First-principles data

Sr3CaY3Se8 (space group R-3m) was studied in r2SCAN+rVV10, where its unit cell volume (hexagonal axes) equals 1264 Å³, its number of atoms in the cell equals 45 and its volume per atom equals 28.10 Å³.
the uranium iridium silicide UIrSi2 (space group Immm, No. 71) was studied in DFT-r2SCAN (remark: doubtful), where its unit cell volume equals 572.9 Å³ and its number of atoms in the cell equals 32.
Al4AsGa2N5 (space group Cm, No. 8) was studied in HISS, where its unit cell volume (Z = 2) equals 290.3 Å³.
the barium bismuth indium sulfide Ba2BiInS5 (space group Cmc21, No. 36) was studied in DFT-PBEsol, where its unit cell volume equals 954.7 Å³ and its number of atoms in the cell equals 36.
Within DFT-HSE06, molybdenum pentoxide (space group P-1, No. 2) is found to have a unit cell volume of 224.6 Å³, a number of formula units Z of 2 and a volume per atom of 16.04 Å³.
the gallium aluminum arsenide Ga3Al2As5 (space group Cm, No. 8) was studied in DFT-r2SCAN, where its unit cell volume equals 456.0 Å³, its number of formula units Z equals 2 and its volume per atom equals 22.80 Å³.
the copper titanium chromium sulfide Cu2TiCr3S8 (space group R-3m, No. 166) was studied in DFT-PBEsol, where its unit cell volume (hexagonal axes, Z = 3) equals 690.9 Å³.
the lead magnesium tin telluride Pb3MgSnTe5 (space group R3m, No. 160) was studied in rev-vdW-DF2, where its unit cell volume (hexagonal axes, 30 atoms) equals 1013 Å³.
the Li-Mg-Rh-Zn compound Li3MgRh4Zn4 (space group Cm, No. 8) was studied in DFT-r2SCAN, where its unit cell volume (24 atoms) equals 322.2 Å³.
Within DFT-PBEsol, the strontium gold oxide SrAuO2 (space group R-3m, No. 166) is found to have a unit cell volume (hexagonal axes, Z = 3) of 233.6 Å³.
the Ti-Ni-Pt compound Ti6NiPt5 (space group C2/m, No. 12) was studied in DFT-r2SCAN, where its unit cell volume (24 atoms) equals 361.2 Å³.
the Mo-Ta-W compound MoTa2W3 (space group P-3m1, No. 164) was studied in SCAN+rVV10, where its unit cell volume equals 96.54 Å³ and its number of formula units Z equals 1.
Ba2Pt4Sn3As (space group P-4m2) was studied in DFT-r2SCAN, where its unit cell volume equals 236.5 Å³, its number of atoms in the cell equals 10 and its volume per atom equals 23.65 Å³.
Within rVV10, In2SbTe4 (space group R-3m, No. 166) is found to have a unit cell volume (hexagonal axes) of 698.7 Å³ and a number of formula units Z of 3.
Within DFT-r2SCAN, the Ca-Y-Mg compound CaYMg6 (space group P4/mmm, No. 123) is found to have a unit cell volume of 200.6 Å³ and a number of atoms in the cell of 8.
Within DFT-PBEsol, niobium diarsenide (space group C2/m, No. 12) is found to have a unit cell volume of 212.6 Å³ and a number of formula units Z of 4.